First-principles data

ZrCrP (Pnma) | r2SCAN | cell volume (12 atoms) 184.6 Å³
In6AlP5As2 (R3m) | PBEsol | cell volume (hexagonal axes, 42 atoms) 1066 Å³
orthorhombic Mg4La2AuAg (No. 38) | PBEsol | cell volume (Z = 6) 1160 Å³ | volume per atom 24.16 Å³
Y5Rh3 (P63/mcm) | PBE | cell volume (Z = 2) 376.3 Å³
hexagonal Al(IO3)3 (aluminium iodate) (No. 173) | r2SCAN | cell volume 369.7 Å³ | number of formula units Z 2 | volume per atom 14.22 Å³
trigonal LaYO3 (lanthanum yttriate) (No. 156) | PET-OMat-S (machine-learned potential) | cell volume 76.06 Å³ | number of atoms in the cell 5
rhombohedral Ga2Al5P7 (No. 160) | PBEsol | cell volume (hexagonal axes) 855.4 Å³ | number of formula units Z 3
monoclinic Co3Ir (No. 13) | r2SCAN | cell volume (16 atoms) 188.8 Å³
trigonal NbMo3C2N2 (No. 164) | PBEsol | cell volume 81.96 Å³ | number of atoms in the cell 8
orthorhombic GaAl4N5 (No. 44) | r2SCAN | cell volume (20 atoms) 212.3 Å³
rhombohedral Pt (platinum) (No. 166) | LDA | cell volume (hexagonal axes, 9 atoms) 134.2 Å³
tetragonal Mg2TiIr5B2 (No. 127) | r2SCAN | cell volume 263.6 Å³ | number of atoms in the cell 20
Cs5CuSb2 (R-3m) | HSE06 | cell volume (hexagonal axes) 1093 Å³ | number of atoms in the cell 24 | volume per atom 45.53 Å³
orthorhombic Ir4AgCu (No. 38) | HSE06 | cell volume (12 atoms) 170.1 Å³
orthorhombic Pb2HgSe2Te (No. 71) | MACE-MPA-0 (machine-learned potential) | cell volume 361.8 Å³ | number of formula units Z 2
triclinic SiO2 (silicon dioxide) (No. 1) | r2SCAN | cell volume (Z = 4) 204.2 Å³
monoclinic Si3Ge3N8 (No. 6) | PBEsol | cell volume 159.5 Å³ | number of atoms in the cell 14
hexagonal LaAu2 (No. 191) | r2SCAN | cell volume 72.90 Å³ | number of formula units Z 1 | volume per atom 24.30 Å³
orthorhombic AlTaO4 (aluminium tantalate) (No. 36) | PBEsol | cell volume (Z = 4) 284.8 Å³
rhombohedral Ga2CS (No. 160) | PBE | cell volume (hexagonal axes) 199.1 Å³ | number of atoms in the cell 12
tetragonal NaCaSi4 (No. 119) | r2SCAN | cell volume (12 atoms) 238.9 Å³
orthorhombic AgCuZrS3 (No. 63) | PET-OMat-S (machine-learned potential) | cell volume (Z = 4) 450.4 Å³
Ba2Nb3O9 (P4/mmm) | r2SCAN | cell volume (Z = 1) 197.7 Å³
tetragonal Sr2AgCd2V3O12 (No. 142) | r2SCAN | cell volume (Z = 8) 2206 Å³
orthorhombic TiOsSi (No. 46) | r2SCAN | cell volume 511.9 Å³ | number of formula units Z 12
tetragonal Zr2Cu2Ag (No. 127) | r2SCAN | cell volume (Z = 2) 173.4 Å³ | volume per atom 17.34 Å³
orthorhombic Ti4NbN3 (No. 63) | r2SCAN | cell volume 372.5 Å³ | number of atoms in the cell 32 | volume per atom 11.64 Å³
monoclinic Zn3Cd2S2Te3 (No. 8) | PET-OMAD-S+D3(BJ) (machine-learned potential) | cell volume 510.0 Å³ | number of atoms in the cell 20 | volume per atom 25.50 Å³
tetragonal Ag2MgGeTe4 (No. 82) | r2SCAN | cell volume (Z = 2) 511.2 Å³
V3Ni10Zn (C2/m) | r2SCAN | cell volume (56 atoms) 614.9 Å³ | volume per atom 10.98 Å³
rock-salt thorium monosulphide | r2SCAN | cell volume (Z = 4) 187.5 Å³
monoclinic In3AlSb4 (No. 6) | HSE06 | cell volume 268.1 Å³ | number of formula units Z 1